DFT results

formula & space group & method & energy gain of the lowest magnetic state found (collinear or noncollinear) over the trial's own order [meV per magnetic atom] & non-collinear energy gain ΔE at fixed cell and atomic positions [meV per magnetic atom] & energy gain of noncollinear order over the lowest collinear state [meV per magnetic atom] & stabilisation energy of non-coplanar magnetic order with respect to the lowest-energy planar or collinear order [meV per magnetic atom] & ΔE = E(FM) − E(lowest order, noncollinear included) [meV per magnetic atom] & magnetisation μ₀M with spins free to rotate [T] \\
\hline
Ca$_4$Ru$_3$SbO$_{14}$ & #166 & r2SCAN & 0.0 & 13.6 & 0.0 & 0.0 & 72 & 0.00 \\